Computed values

Compound & Space group & Theory & Remark & Result \\
\hline
ZrYAs$_{2}$ & R-3m, #166 & DFT-LDA & - & unit cell volume (hexagonal axes, 12 atoms) 252.9 Å³ \\
Zr$_{20}$Sb$_{12}$N$_{3}$Br & P-31m, #162 & r²SCAN & - & unit cell volume (Z = 1) 738.4 Å³ \\
NiRbF$_{6}$ & R-3m, #166 & r²SCAN & - & unit cell volume (hexagonal axes) 347.9 Å³; number of atoms in the cell 24 \\
Zr$_{2}$HfSe$_{6}$ & Immm, #71 & MACE-MPA-0 (machine-learned potential) & - & unit cell volume 417.9 Å³; number of atoms in the cell 18 \\
AlZn$_{2}$Nb & P4/mmm, #123 & r²SCAN & - & unit cell volume 60.08 Å³; number of atoms in the cell 4 \\
NaBC & P6$_{3}$/mmc, #194 & r²SCAN & - & unit cell volume (Z = 2) 56.72 Å³ \\
Pb$_{3}$SnLa$_{4}$O$_{4}$ & I4mm, #107 & SevenNet-0 (machine-learned potential) & - & unit cell volume (24 atoms) 597.0 Å³ \\
Cr$_{2}$CoO$_{4}$ spinel & - & r2SCAN+D3 & D3 may have made this false & unit cell volume 570.1 Å³; number of formula units Z 8 \\
Ga$_{7}$P$_{3}$Bi$_{2}$Sb$_{2}$ & R3m, #160 & GGA-PBEsol & - & unit cell volume (hexagonal axes) 1075 Å³; number of formula units Z 3 \\
InScN$_{2}$ & P4/mmm, #123 & r²SCAN & - & unit cell volume 48.18 Å³; number of formula units Z 1 \\
ordered Cd$_{0.25}$Hg$_{0.5}$Zn$_{0.25}$Te & P-4m2, #115 & HISS+SOC & - & unit cell volume 262.9 Å³; number of atoms in the cell 8 \\
Ir$_{2}$Mg$_{2}$Ge & Immm, #71 & r²SCAN & - & unit cell volume 170.4 Å³; number of atoms in the cell 10; volume per atom 17.04 Å³ \\
MgO & Fm-3m & r²SCAN & - & unit cell volume 73.82 Å³; number of atoms in the cell 8 \\
PdPtTe$_{4}$ & C2/m, #12 & MACE-MPA-0 (machine-learned potential) & - & unit cell volume (Z = 4) 618.7 Å³ \\
NbScGe & P4/nmm, #129 & rev-vdW-DF2 & - & unit cell volume 114.1 Å³; number of atoms in the cell 6 \\
PuTl$_{6}$Br$_{8}$ & P-31m, #162 & r2SCAN+U & - & unit cell volume (15 atoms) 541.0 Å³; volume per atom 36.07 Å³ \\
Bi$_{3}$Cu$_{2}$Ag$_{2}$Sr$_{4}$As & Imm2, #44 & PET-OMat-S (machine-learned potential) & - & unit cell volume 680.7 Å³; number of atoms in the cell 24 \\
Pb$_{2}$KCl$_{5}$ & P2$_{1}$/c, #14 & revPBE & - & unit cell volume 1161 Å³; number of formula units Z 4; volume per atom 36.29 Å³ \\
SrCaZn2 & Pmmn & r²SCAN & - & unit cell volume 230.6 Å³; number of atoms in the cell 8 \\
FeCo2In & P4/mmm & GGA-PBEsol & - & unit cell volume (Z = 1) 51.24 Å³; volume per atom 12.81 Å³ \\
vacancy-ordered double perovskite Cs$_{2}$TeI$_{6}$ & - & GGA-PBEsol & - & unit cell volume 1563 Å³; number of atoms in the cell 36 \\
Hg8Cd7MoTe8S8 & P1 & r2SCAN+rVV10 & - & unit cell volume 946.2 Å³; number of formula units Z 1 \\
Zr$_{3}$Si$_{5}$C$_{8}$ & P3m1, #156 & r²SCAN & - & unit cell volume 200.6 Å³; number of atoms in the cell 16 \\
ZnSnS$_{2}$ & P4mm, #99 & rev-vdW-DF2 & - & unit cell volume (Z = 1) 89.77 Å³ \\
ordered Hf$_{3}$In$_{0.25}$Al$_{0.75}$ & P4/mmm, #123 & r²SCAN & - & unit cell volume 327.7 Å³; number of atoms in the cell 16 \\
GeSiO$_{4}$ & Cc, #9 & MACE-MPA-0 (machine-learned potential) & - & unit cell volume 918.2 Å³; number of formula units Z 8; volume per atom 19.13 Å³ \\
Ag2Se & Cmcm & OFR2 & - & unit cell volume (12 atoms) 264.0 Å³ \\
rock-salt BaS & Fm-3m & GGA-PBEsol & - & unit cell volume 257.5 Å³; number of atoms in the cell 8 \\
Zn2SeTe & P-4m2 & Stillinger-Weber (force field) & - & unit cell volume 102.6 Å³; number of atoms in the cell 4; volume per atom 25.64 Å³ \\
PbCa$_{3}$S$_{4}$ & R-3m, #166 & HSE & - & unit cell volume (hexagonal axes, Z = 3) 577.4 Å³ \\
MgLa$_{2}$BaO$_{5}$ & I4/mcm, #140 & r²SCAN & - & unit cell volume (Z = 4) 555.8 Å³ \\
Cu$_{5}$LiSi$_{2}$ & P4/mmm, #123 & GGA-PBEsol & - & unit cell volume (8 atoms) 92.00 Å³ \\